We ran BEEF-vdW on RhNiCu₃Al₅ [P4mm] and found that its volume of the conventional unit cell is 132.6 Å³ and its number of atoms in the cell is 10.

When fluorite-type lanthanum dihydride is calculated with PBE0, the volume of the unit cell (12 atoms) is 180.7 Å³ and the volume per atom is 15.06 Å³.

When EuCo₂P₂ [I4/mmm] is calculated with DFT-r2SCAN, the cell volume (10 atoms) is 154.2 Å³ and the volume per atom is 15.42 Å³.

When PdCd [P6̄m2] is calculated with DFT-PBEsol, the unit-cell volume (2 atoms) is 33.28 Å³ and the volume per atom is 16.64 Å³.

We ran MACE-MPA-0 (machine-learned potential) on VRhCoPt [Pmmm] and found that its unit cell volume (Z = 1) is 53.66 Å³.

We ran PET-MAD-S 1.6 (machine-learned potential) on YScAlInN₄ [Cm] and found that its unit cell volume is 192.4 Å³ and its number of formula units Z is 2.

When Hf2TaFe5B2 [P4/mbm] is calculated with DFT-r2SCAN, the volume of the unit cell (Z = 2) is 235.2 Å³.

We ran DFT-r2SCAN on Nb₃VGa₂C₂ [P3m1] and found that its cell volume (Z = 1) is 110.5 Å³.

When AlSCl [C2/m] is calculated with r²SCAN+rVV10, the unit cell volume (12 atoms) is 283.9 Å³.

We ran GFN1-xTB (tight binding) on TiMoSe₄ [P6̄m2] (remark: doubtful: it relaxed to a cell whose proportions differ from the given one's by over 8%) and found that its unit cell volume (Z = 1) is 119.0 Å³.

When SnZnO₂ [P4mm] is calculated with PBE+D3(BJ), the unit cell volume (Z = 1) is 67.07 Å³.

When Lu₂C₃N₆ [C2/m] is calculated with MS1, the cell volume is 267.2 Å³ and the number of formula units Z is 2.

When SrCaS₆ [P4̄] is calculated with DFT (LDA), the volume of the conventional unit cell is 156.5 Å³ and the number of formula units Z is 1.

We ran r²SCAN+rVV10 on HgIn₂Se₂ [P3̄m1] and found that its unit-cell volume is 302.9 Å³ and its number of formula units Z is 2.

When NiAs-type SnCu [P63/mmc] is calculated with r²SCAN+rVV10, the unit-cell volume is 73.51 Å³, the number of atoms in the cell is 4 and the volume per atom is 18.38 Å³.

We ran DFT-r2SCAN on La₂Ni₃Al₅ [Ibam] and found that its volume of the unit cell is 726.0 Å³ and its number of formula units Z is 4.

We ran DFT-r2SCAN on Ti3Se [Cmcm] and found that its cell volume V is 260.5 Å³ and its number of atoms in the cell is 16.

When SrSmCoO₄ [I4mm] is calculated with DFT-HSE06, the unit cell volume (Z = 2) is 168.7 Å³.

We ran DFT-PBE on AlB2-type tungsten diboride and found that its cell volume (3 atoms) is 26.56 Å³.

We ran DFT-HSE06 on Tl₂Hg₃Se₄ [C2/c] and found that its volume of the conventional unit cell (36 atoms) is 1122 Å³.

We ran DFT-PBE on hexagonal molybdenum phosphide and found that its volume of the conventional unit cell is 29.02 Å³, its number of formula units Z is 1 and its volume per atom is 14.51 Å³.

We ran r²SCAN+D3(BJ)-ATM on KCuTe [Cmcm] and found that its unit-cell volume is 477.6 Å³ and its number of formula units Z is 4.

When Sr₂Y₂CP₂ [I4/mmm] is calculated with DFT-r2SCAN, the cell volume V (14 atoms) is 349.6 Å³.

We ran PET-OMat-S (machine-learned potential) on rhombohedral AgBiSe2 [R-3m] and found that its unit-cell volume (hexagonal axes) is 303.0 Å³ and its number of formula units Z is 3.

We ran DFT-r2SCAN on YPd6Cu6 [Immm] and found that its volume of the unit cell is 369.5 Å³ and its number of formula units Z is 2.

When CrVO4-type indium vanadate is calculated with DFT-HSE06, the cell volume V is 326.9 Å³ and the number of formula units Z is 4.

We ran DFT-PBE on AuGaBi [P4/nmm] and found that its unit-cell volume (6 atoms) is 149.5 Å³ and its volume per atom is 24.92 Å³.

We ran DFT-PBE on Ba2SrZr3O9 [P4/mmm] and found that its unit cell volume (Z = 1) is 224.7 Å³.

When KTiBr₄ [P1̄] is calculated with r²SCAN+U+rVV10, the cell volume V is 375.8 Å³, the number of formula units Z is 2 and the volume per atom is 31.32 Å³.

We ran optB88-vdW on baddeleyite (zirconium dioxide) and found that its cell volume is 142.8 Å³ and its number of atoms in the cell is 12.

When Bi₃AsSe₆ [R3m] is calculated with r²SCAN+D3(BJ), the volume of the unit cell (hexagonal axes) is 821.1 Å³, the number of atoms in the cell is 30 and the volume per atom is 27.37 Å³.

When TlMo₆O₁₇ [P3̄m1] is calculated with r²SCAN+U, the cell volume V (Z = 1) is 375.8 Å³.